Computed values

formula & space group & theory & result \\
\hline
YScIn$_{6}$ & P4/mmm & r2SCAN meta-GGA & cell volume V 189.2 Å³; number of formula units Z 1 \\
niobium (Nb) & - & DFT (PBE) & cell volume V (2 atoms) 36.19 Å³ \\
SnGe$_{3}$Si$_{2}$N$_{8}$ & Pm & MACE-MPA-0+D3(BJ) (machine-learned potential) & cell volume V (14 atoms) 172.9 Å³ \\
Sr$_{3}$CaAg$_{8}$ & C2 & PET-OMAD-S (machine-learned potential) & cell volume V 574.5 Å³; number of atoms in the cell 24 \\
Ag$_{2}$ZrF$_{6}$ & P-31m & B1WC & cell volume V 140.1 Å³; number of formula units Z 1; volume per atom 15.57 Å³ \\
HfTeHF & Pmmm & DFT (PBE) & cell volume V 89.75 Å³; number of atoms in the cell 4; volume per atom 22.44 Å³ \\
Si$_{3}$GeS$_{4}$Se$_{4}$ & P1 & rev-vdW-DF2 & cell volume V 302.1 Å³; number of formula units Z 1; volume per atom 25.17 Å³ \\
Al5As4Sb & R3m & DFT (PBEsol) & cell volume V (hexagonal axes, 30 atoms) 721.2 Å³ \\
SnGeSiTe$_{6}$ & Cc & r2SCAN meta-GGA & cell volume V (Z = 4) 1240 Å³ \\
Al$_{6}$NPAs$_{4}$ & Pm & r2SCAN meta-GGA & cell volume V (12 atoms) 238.8 Å³ \\
IrWO$_{5}$ & Amm2 & DFT-LDA & cell volume V 177.9 Å³; number of atoms in the cell 14 \\
calcium magnesium nitride (CaMg$_{2}$N$_{2}$) & P-3m1 & r2SCAN+rVV10 & cell volume V (5 atoms) 64.90 Å³ \\
TiRu2AgAl2 & Cmmm & HSE06 hybrid DFT & cell volume V 170.9 Å³; number of formula units Z 2 \\
HfCu4Cd & F-43m & DFT-LDA & cell volume V 322.0 Å³; number of formula units Z 4; volume per atom 13.42 Å³ \\
BaCuAgO$_{2}$ & C2/c & DFT (PBEsol) & cell volume V 339.5 Å³; number of formula units Z 4; volume per atom 16.98 Å³ \\
Ta$_{6}$S & P-1 & DFT (PBEsol) & cell volume V 239.8 Å³; number of atoms in the cell 14; volume per atom 17.13 Å³ \\